First-principles data

G0W0 from HSE06 run on HgNi2O3 (space group R-3m), start: HSE06 finished: band gap by G0W0 from HSE06 = 1.91 eV, least direct gap within one spin by G0W0 from HSE06 = 2.15 eV, splitting of the conduction edge between the spins by G0W0 from HSE06 = 0.00 eV, splitting of the valence edge between the spins by G0W0 from HSE06 = 0.00 eV